DFT results

With DFT-r2SCAN, we obtain for rhombohedral V2Pd2N (R-3m, rhombohedral) a bulk modulus of 196 GPa.
With r2SCAN+rVV10, we obtain for monoclinic Tl2SrNpSe4 (P2/m, monoclinic) a formation energy of -1.38 eV/atom.
With DFT-r2SCAN, we obtain for trigonal ordered Cs1.5Na0.5WO4 (P-3m1, trigonal) an energy above hull of 7 meV/atom, a cohesive energy of 5.35 eV/atom, a density of 5.27 g/cm³ and a formation energy with spin-orbit coupling of -2.354 eV/atom.
Calculations on monoclinic Nb2WSe6 (C2/m, monoclinic) with r2SCAN+rVV10 yield a layer work function of 5.40 eV, a layer thickness between outermost nuclei of 3.60 Å, a layer spacing in the crystal of 6.46 Å and a shortest contact between layers of 3.59 Å.